Computed values

SnTe$_2$ (space group I-42d, no. 122) by r2SCAN+rVV10 → electron density of states mass 0.61 m_e, effective density of conduction states at 300 K 1.2e+19 per cm³, distance to the next conduction band 0.00 eV, hole mass 0.54 m_e, hole density of states mass 0.61 m_e, effective density of valence states at 300 K 1.2e+19 per cm³